First-principles data

Cd₇PbCl₁₂F₆ (space group P312) was studied in r²SCAN, where its unit cell volume equals 587.9 Å³, its number of formula units Z equals 1 and its volume per atom equals 22.61 Å³.
Within PET-OMat-S (machine-learned potential), cubic BiAlO₃ is found to have a unit cell volume (5 atoms) of 54.41 Å³ and a volume per atom of 10.88 Å³.
Within r2SCAN+rVV10, CuRb₂HS₂ (space group P2₁/m) is found to have a unit cell volume of 329.2 Å³ and a number of formula units Z of 2.
Within SevenNet-l3i5+D3(BJ) (machine-learned potential), GaInMgO₄ (space group R3m) is found to have a unit cell volume (hexagonal axes) of 248.5 Å³, a number of formula units Z of 3 and a volume per atom of 11.83 Å³.
Mg2TaN3 (space group C2/m) was studied in PET-MAD-S 1.6+D3(BJ) (machine-learned potential), where its unit cell volume (Z = 4) equals 246.2 Å³.
Within r²SCAN, V₈CrSc₇O₃₂ (space group C2) is found to have a unit cell volume (96 atoms) of 995.5 Å³ and a volume per atom of 10.37 Å³.
Within r²SCAN, Fe₂Mn₅H₁₂ (space group R3) is found to have a unit cell volume (hexagonal axes) of 444.0 Å³ and a number of formula units Z of 3.
Within r2SCAN+SOC, InGaSb2 (space group P4/nmm) is found to have a unit cell volume of 210.3 Å³, a number of formula units Z of 2 and a volume per atom of 26.29 Å³.
Within MACE-MPA-0 (machine-learned potential), HMnO2 (space group Pnma) (remark: doubtful: the cell's symmetry or starting geometry may have kept it from a lower structure) is found to have a unit cell volume (Z = 4) of 142.9 Å³.
La2Ag (space group I4/mmm) was studied in BLYP, where its unit cell volume (6 atoms) equals 197.8 Å³.
Au₇Pd (space group Fm3̄m) was studied in HISS, where its unit cell volume (32 atoms) equals 549.0 Å³.
NbO₂ (space group P2₁/c) was studied in r²SCAN, where its unit cell volume (Z = 4) equals 140.6 Å³.